r2SCAN + spin-orbit coupling run on GaCo2Sc2 in Immm, #71 finished: orbital moments (spins along b, Sc) = -0.003 μB, orbital moments (spins along b, Co) = 0.042 μB
MACE-MPA-0+D3(BJ) (machine-learned potential) run on ScHOSe in P21/m, #11 finished: lowest optical phonon at the zone centre (negative if imaginary) = 98.49 cm⁻¹
r2SCAN run on TbCoC in P42/mmc finished: largest spin moment within a sphere without 4f moments = 1.34 μB, best other order less best altermagnet = -140 meV per magnetic atom
r2SCAN run on Sn12InMg6 in R-3, #148 finished: nearest neighbours (Mg–Sn) = 3.04 Å, nearest neighbours (In–Sn) = 3.13 Å
r2SCAN run on ZrGeF6 in Fm-3m, #225 finished: mean electron effective mass = 2.10 electron masses
r2SCAN run on monoclinic wolframite-type WCuO4 in P2/c, #13, evaluated at temperature T = 300 K finished: cubic forces at classical thermal displacements percent of harmonic = 14, four phonon percent of heat carrying phonons scattering = 8, tunnelling percent of conductivity = 4
HSE06 run on C9H6CrO3 in P21/m, #11, chlorine on the oxygen site (Cl_O), 4f position, fractional coordinates 0.43, 0.06, 0.28 finished: transition level above valence band (+1/0) = 1.76 eV, transition level below conduction band (+1/0) = 2.41 eV, transition level above valence band (0/-1) = 3.64 eV, transition level below conduction band (0/-1) = 0.53 eV
HSE06 + spin-orbit coupling run on Al0.6875Ga0.3125N/Al0.5625Ga0.4375N on AlN(0001) (remark: this method failed a lab check: barrier for holes) finished: hole barrier from the first layer into the second = -0.069 eV
r2SCAN+rVV10 run on Se0.56Sb0.26Ge0.18 glass (remark: a learned potential made the glass) finished: density = 4.93 g/cm³
r2SCAN shifted to the HSE06 gap run on Tl2LiNaF8 in P2/m, #10 finished: refractive index at 589 nm (at 16° from a) = 1.63, refractive index at 589 nm (along b) = 1.65, refractive index at 589 nm (at 11° from c) = 1.66
r2SCAN with HSE06 band edges run on double perovskite NbDySr2O6, antisite dysprosium on the strontium sublattice (Dy_Sr) (remark: further charges may be stable; 4f levels left out) finished: transition level above valence band (+1/0) = 4.25 eV, transition level below conduction band (+1/0) = 0.62 eV
r2SCAN run on AlCr5S8 in F-43m, at 300 K finished: frequency below which heat is carried in 100 nm grains (50%) = 81 cm-1, frequency below which heat is carried in 100 nm grains (90%) = 204 cm-1
r2SCAN run on GaIn3PSb3 in R3m, #160 finished: density of states within about 0.2 eV of the Fermi level = 0.030 states/eV per atom
r2SCAN run on Al2SrP2 in P63/mmc, #194 (remark: without LO-TO splitting) finished: highest zone-center phonon frequency = 442 cm⁻¹
r2SCAN run on AlCu2BS4 in I-4, #82, evaluated at temperature T = 600 K finished: lattice thermal conductivity within one 100 nm grain (a) = 1.8 W/(m K), lattice thermal conductivity within one 100 nm grain (b) = 1.8 W/(m K), lattice thermal conductivity within one 100 nm grain (c) = 1.9 W/(m K)
HSE06 run on argutite (GeO2), gallium–fluorine defect pair (Ga_Ge–F_O) (remark: shallow levels aren't counted) finished: only stable charge = 0 e
r2SCAN run on CuPd4BaSb2 in R-3m, #166 finished: shear modulus = 26.1 GPa, Young's modulus = 70.8 GPa, Poisson ratio = 0.36, density = 8.72 g/cm³, hydrostatic bulk modulus = 78.1 GPa, universal anisotropy index = 0.62
r2SCAN run on Ni3Hf2 in I4/mmm, #139 finished: volume = 15 Å³ per atom
r2SCAN+rVV10 run on AlInMgSe4 in I-4, #82, neutral selenium vacancy (V_Se), Se-rich finished: unrelaxed formation energy = 3.83 eV, change of net moment = 0.0 μB
r2SCAN+rVV10 run on MgTe in F-43m, Mg and Te on each other's sites, charge: 0 finished: energy to exchange two nearby atoms = 7.10 eV
r2SCAN run on SnZr4 in Imma, #74 finished: mean Bader charge (Zr) = 0.38 e, mean Bader charge (Sn) = -1.51 e
r2SCAN run on 4H-ZnS, under uniaxial strain of -1% in the [11-20] direction finished: lowest optical phonon at the zone centre (negative if imaginary) = 56.51 cm⁻¹, mean electronic relative permittivity = 5.412, long-wavelength refractive index (mean over directions) = 2.326 [lab value: unstrained ZnS (cubic, F-43m): refractive index = 2.35 (at 633 nm, bulk); unstrained ZnS (phase not stated): electronic permittivity = 5.13 (single crystal, square of refractive index extrapolated to long wavelength, prism refraction)]
r2SCAN + spin-orbit coupling run on ScGeSe3 in Cmc21 (remark: The undoped crystal's own electrons and holes change the coefficient by 10 μV/K or more up to 10²¹ per cm³ at 300 K, up to 10²¹ at 600 K and up to 10²¹ at 900 K, and the second set's often at heavier doping and lower temperature too. Those values, of which some even have their sign reversed, hang on the overlap, and on giving electrons and holes the same relaxation time. r2SCAN can close a real gap. HSE06 gives these bands no gap) finished: undoped Seebeck coefficient (300 K) = 0 μV/K, undoped Seebeck coefficient (600 K) = 0 μV/K, undoped Seebeck coefficient (900 K) = -1 μV/K
TASK run on AlRuPdIn in F-43m finished: density of states within about 0.2 eV of the Fermi level = 0.374 states/eV per atom, mean Fermi velocity = 5.526 10⁵ m/s
r2SCAN run on TaPd2 in Cmcm, -0.8% biaxial strain in the (001) plane finished: lowest optical phonon at the zone centre (negative if imaginary) = 125.1 cm⁻¹
r2SCAN+rVV10 run on F-43m BN (100) covered by Pmc21 AlInN2 (010) [wurtzite (10-10)] finished: work of separation = 2.50 J/m², shortest distance across = 1.47 Å, interface dipole = -1.42 eV
r2SCAN run on FrCm(SO4)2 in P-3 finished: field gradient Vzz (Fr) = 12.6 ×10²¹ V/m², field gradient's asymmetry (Fr) = 0.00, field gradient Vzz (S) = -2.89 ×10²¹ V/m², field gradient's asymmetry (S) = 0.00, quadrupole coupling size (S) = 4.85 MHz, highest NQR line (S) = 2.42 MHz
AM05 run on Co2Ag2In3Sb3 in P3m1, #156, at 8 GPa finished: density of states within about 0.2 eV of the Fermi level = 0.471 states/eV per atom
PBEsol+SOC run on Mn5B6 in Cmmm, #65, moments aligned ferromagnetically (remark: doubtful: the result may owe much to the strain of another method's geometry) finished: largest spin moment on one atom = 1.897 μB
r2SCAN+rVV10 run on YPbNaBr6 in P-31c, #163 finished: nearest neighbours (Y–Br) = 2.80 Å, nearest neighbours (Na–Br) = 2.90 Å, nearest neighbours (Pb–Br) = 3.02 Å
r2SCAN run on AuAgHf4N2 in Amm2, #38 finished: shear modulus = 85.9 GPa, Young's modulus = 222 GPa, Poisson ratio = 0.29, density = 14 g/cm³, hydrostatic bulk modulus = 178 GPa, universal anisotropy index = 0.95
r2SCAN+rVV10 run on Ag2ScTe3 in C2/m finished: states at the Fermi level per eV per atom of its element (Ag 4d) = 0.13, states at the Fermi level per eV per atom of its element (Sc 3d) = 0.23, states at the Fermi level per eV per atom of its element (Te 5s) = 0.007, states at the Fermi level per eV per atom of its element (Te 5p) = 0.59